Simulation summary

We ran r2SCAN+rVV10 and r2SCAN on Pb3O2I2 in Pnma and found that its Froehlich coupling parameter of the electron polaron is 2.63, its polaron binding energy for electrons is 64 meV, its polaron mass for electrons is 1.4 m_e, its Fröhlich electron-phonon coupling parameter for holes is 3.31, its binding energy E_pol of a hole polaron is 81 meV and its effective mass of the hole polaron is 2.8 m_e.
We ran the study of a defect in HSE06 (with r2SCAN+rVV10's lattice and size correction) on interstitial Ag in CsPrSe2 in R-3m (remark: 4f levels left out) and found that its HSE06 donor charge transition level below the conduction band minimum is 0.12 eV and its HSE06-calculated depth ΔE of the deepest defect level from the closer of Ec and Ev is 0.12 eV.
We ran r2SCAN on Pr2 Pt3 Si5 in Ibam and found that its elastic tensor component C11 is 253 GPa, its elastic tensor component C12 is 114 GPa, its elastic tensor component C13 is 98.7 GPa, its elastic tensor component C22 is 235 GPa, its elastic tensor component C23 is 103 GPa and its elastic tensor component C33 is 211 GPa.
We ran r2SCAN on Ga1 Ge1 La1 Sn1 in Pmmm and found that its interband ε2 at 3 eV is 12 and its interband ε2 at 5 eV is 6.1.